formula	space group	case	theory	remark	result
Ca2CdBi2	Cmc21	Hg substituting for Cd, 1 in 6	r²SCAN	-	substitution energy 0.33 eV
Li2Se (110) (Fm-3m)/ZnTe (110) (F-43m) interface	-	-	r²SCAN+rVV10 with HSE06 band edges	-	valence offset (film less substrate) -1.47 eV; conduction offset (film less substrate) 0.174 eV
SiO2–BaO–Al2O3 glass (71.1 mol% SiO2, 25.8 mol% BaO, 3.1 mol% Al2O3)	-	-	r²SCAN+rVV10	a learned potential made the glass; this method failed its lab check; its conductivities tend to be low	Allen-Feldman thermal conductivity (100 K) 0.319 W/(m K); Allen-Feldman thermal conductivity (150 K) 0.424 W/(m K); Allen-Feldman thermal conductivity (200 K) 0.498 W/(m K); Allen-Feldman thermal conductivity (250 K) 0.553 W/(m K); Allen-Feldman thermal conductivity (400 K) 0.655 W/(m K); Allen-Feldman thermal conductivity (500 K) 0.692 W/(m K)
costibite CoSbS	-	-	r²SCAN	-	states at Fermi level with spin-orbit coupling 0.04 per eV per atom
syngenite K2Ca(SO4)2·H2O	-	-	r²SCAN	without LO-TO splitting	highest zone-center phonon 3466 cm-1
orthorhombic Ca3GaAlGe2	No. 44	-	r²SCAN	-	states at the Fermi level 0.24 per eV per atom
(11-1)-oriented monoclinic Cs3NpO4(OH)2·3H2O surface	No. 15	top layer 2 H, then O (out of CsO2), H, 2 Cs, CsO (out of CsO2), O, OH, O3H, H, H and H	r²SCAN	-	surface energy 0.24 J/m2
trigonal Ba3MgSb2O9	No. 164	at 600 K	r²SCAN	-	frequency below which heat is carried in 100 nm grains (50%) 76 cm-1; frequency below which heat is carried in 100 nm grains (90%) 245 cm-1